Computed values

When ZrTi$_3$ (P6/mmm) is calculated with r2SCAN meta-GGA, the crystal density is 5.13 g/cm3, the formation energy with respect to competing phases is 34 meV atom⁻¹, the E$_{coh}$ is 4.90 eV atom⁻¹ and the DOS(E$_F$) is 0.76 per eV per atom.

When a S vacancy defect in MgS (F$\bar{4}$3m) is calculated with DD-RSH-CAM, the (+/2+) CTL above the VBM is 3.09 eV, the (+/2+) CTL below the CBM is 2.51 eV, the (0/+) CTL above the VBM is 3.24 eV, the (0/+) CTL below the CBM is 2.36 eV, the (-/0) CTL above the VBM is 5.37 eV and the (-/0) CTL below the CBM is 0.24 eV.

When MgZn$_3$Hg$_2$S$_2$Se$_4$ (Cm) is calculated with r2SCAN meta-GGA, the calculated energy band gap is 0.96 eV.

We ran r2SCAN meta-GGA on rosiaite-type PbSb$_2$O$_6$ and found that its average QTAIM atomic volume of Pb is 22.3 Å^3, its average QTAIM atomic volume of Sb is 9.2 Å^3 and its average QTAIM atomic volume of O is 15.3 Å^3.

We ran r²SCAN+U shifted to the HSE06 gap on NaFe$_3$(SO$_4$)$_2$(OH)$_6$ (C2) and found that its direct absorption edge (α = 1 μm⁻¹) is 3.69 eV, its calculated blueshift of the absorption onset from the bandgap is 0.05 eV, its direct absorption edge (α = 10 μm⁻¹) is 4.35 eV, its direct absorption coefficient at 589 nm is 0.00 per μm and its theoretical maximum power conversion efficiency of a 0.5 μm thick solar cell from direct absorption is 0.6 %.

When In$_3$AlPNSb$_2$ (Pm) is calculated with BEEF-vdW, the formation energy per atom is -0.06 eV atom⁻¹.

We ran r2SCAN meta-GGA on BiMg2IrO8 (Cmmm) (at 300 K) and found that its 3rd-order/2nd-order force ratio in percent for thermal displacements with classical statistics is 14, its four-phonon percentage of the total scattering rate of heat-carrying phonons is 6 and its percentage of lattice thermal conductivity from wave-like tunnelling is 2.

We ran r²SCAN with spin–orbit coupling on orthorhombic Sr$_2$Si (remark: The undoped crystal's own electrons and holes change the coefficient by 10 μV/K or more up to 10¹⁸ per cm³ at 600 K and up to 10¹⁹ at 900 K, and the second set's often at heavier doping and lower temperature too. Those values, of which some even have their sign reversed, hang on the gap, and on giving electrons and holes the same relaxation time. r2SCAN usually makes a gap too narrow) and found that its intrinsic conductivity normalised by the relaxation time τ at 600 K is 0.014 ×10¹⁸ per Ω m s and its intrinsic conductivity normalised by the relaxation time τ at 900 K is 0.20 ×10¹⁸ per Ω m s.